At the PBEsol level, TiSn2O6 (P-31m) shows a minimum optical phonon frequency ω_min at the Γ point (imaginary modes negative) of 77.30 cm^-1, a mean high-frequency relative permittivity of 5.965, a polarization-averaged long-wavelength refractive index of 2.442 and a Δn (ne − no) of 0.001.

According to r2SCAN, Mo3AlGa2Sb3 (Fmm2, #42) ((100) plane strained biaxially by -0.8%) has a minimum optical phonon frequency ω_min at the Γ point (imaginary modes negative) of 108.8 cm^-1.

According to r2SCAN, CsInMo2O8 (P-3m1, #164) has a minimum optical phonon frequency ω_min at the Γ point (imaginary modes negative) of -37.51 cm^-1.

According to PET-MAD-S 1.6 (machine-learned potential), GaAl4P5 (I-4, #82) has a minimum optical phonon frequency ω_min at the Γ point (imaginary modes negative) of 138.5 cm^-1.